{"formula": "BiBr3", "sg": "R-3", "xc": "rVV10", "unit cell volume (hexagonal axes, Z = 6) [Å³]": 846.5}
{"formula": "Mn7Ba24SiO40", "sg": "I-4m2", "xc": "r2SCAN+U", "unit cell volume [Å³]": 2484, "number of formula units Z": 2}
{"formula": "RuNiLa", "sg": "Imma", "xc": "DFT-PBEsol", "unit cell volume [Å³]": 204.0, "number of formula units Z": 4, "volume per atom [Å³]": 17.00}
{"formula": "AlScN2", "sg": "P3m1", "xc": "PET-OMat-S (machine-learned potential)", "unit cell volume [Å³]": 50.37, "number of formula units Z": 1}
{"formula": "Ga3InP4", "sg": "P3m1", "xc": "vdW-DF3-opt1", "unit cell volume (8 atoms) [Å³]": 172.3, "volume per atom [Å³]": 21.54}
{"formula": "InAl2N3", "sg": "P3m1", "xc": "DFT (LDA)", "unit cell volume (Z = 2) [Å³]": 141.6, "volume per atom [Å³]": 11.80}
{"formula": "Ga4NP2As", "sg": "R3m", "xc": "PET-OMat-S (machine-learned potential)", "unit cell volume (hexagonal axes, 24 atoms) [Å³]": 461.5, "volume per atom [Å³]": 19.23}
{"formula": "TiLiRb2Cl6", "sg": "P-3m1", "xc": "MACE-MPA-0 (machine-learned potential)", "unit cell volume (10 atoms) [Å³]": 278.8}